According to DFT-PBEsol, ZnTiCo6C2 [No. 123] has a volume of the unit cell of 101.6 Å³ and a number of atoms in the cell of 10.
According to SCAN, Y3Ga2Al3N8 [No. 6] has a volume of the unit cell (Z = 1) of 210.4 Å³ and a volume per atom of 13.15 Å³.
At the optB88-vdW level, Sn2NbTe2 [No. 139] shows a volume of the unit cell (Z = 2) of 274.5 Å³.
At the SevenNet-l3i5 (machine-learned potential) level, alpha-titanium(III) oxide shows a volume of the unit cell (hexagonal axes, Z = 6) of 316.5 Å³.
At the rigid-ion Morse (force field) level, Sr2SnTiO6 [No. 123] shows a volume of the unit cell of 127.8 Å³ and a number of atoms in the cell of 10.
According to PET-MAD-S 1.6 (machine-learned potential), delafossite PdCoO2 [R-3m] has a volume of the unit cell (hexagonal axes, 12 atoms) of 122.9 Å³.
At the EAM (force field) level, CoNi6Cu [No. 123] shows a volume of the unit cell (Z = 1) of 88.34 Å³.
At the r²SCAN+U level, orthorhombic ferric molybdate shows a volume of the unit cell (68 atoms) of 1127 Å³.
At the rev-vdW-DF2 level, TiN (titanium nitride) shows a volume of the unit cell (Z = 4) of 75.52 Å³ and a volume per atom of 9.440 Å³.
According to r²SCAN+rVV10, Ca2ZnH2 [No. 139] has a volume of the unit cell (Z = 2) of 177.3 Å³.
At the r²SCANh level, Ba5Bi2O2 [No. 62] shows a volume of the unit cell of 1294 Å³, a number of formula units Z of 4 and a volume per atom of 35.95 Å³.
At the GFN1-xTB (tight binding) level, Ga2AlAs3 [Cmc21] shows a volume of the unit cell of 557.0 Å³ and a number of formula units Z of 4.
According to DFT (r2SCAN), Tc2Al2GeSi [No. 7] has a volume of the unit cell (12 atoms) of 164.6 Å³.
According to optPBE-vdW, LiBSnO4 [I-4] has a volume of the unit cell of 160.5 Å³ and a number of atoms in the cell of 14.
According to MACE-MPA-0 (machine-learned potential), double perovskite NaBa2O6I has a volume of the unit cell (Z = 4) of 607.4 Å³.
According to r²SCAN+rVV10, Ba2Cd3Al [R-3m] has a volume of the unit cell (hexagonal axes) of 513.2 Å³, a number of formula units Z of 3 and a volume per atom of 28.51 Å³.
At the r²SCAN+rVV10 level, TaNb2Se5 [No. 14] shows a volume of the unit cell of 1363 Å³, a number of formula units Z of 8 and a volume per atom of 21.30 Å³.
At the DFT (r2SCAN) level, CaIrO3 [Cmcm] shows a volume of the unit cell (Z = 4) of 226.0 Å³.
According to DFT (r2SCAN), IrTi [No. 221] has a volume of the unit cell of 30.01 Å³, a number of atoms in the cell of 2 and a volume per atom of 15.00 Å³.
At the r²SCAN+rVV10 level, Na4SnSe4 [P-421c] shows a volume of the unit cell of 475.2 Å³ and a number of atoms in the cell of 18.
According to r²SCAN+SOC, SrAg3Ga2 [No. 191] has a volume of the unit cell (6 atoms) of 124.8 Å³ and a volume per atom of 20.79 Å³.
At the r²SCANh level, BiNb3O9 [No. 11] shows a volume of the unit cell (26 atoms) of 331.8 Å³.
According to PBE+D3(BJ), WMoSe2Te2 [No. 156] has a volume of the unit cell of 131.2 Å³ and a number of formula units Z of 1.
According to DFT-PBE, In2GaAlP4 [No. 8] has a volume of the unit cell of 377.6 Å³ and a number of formula units Z of 2.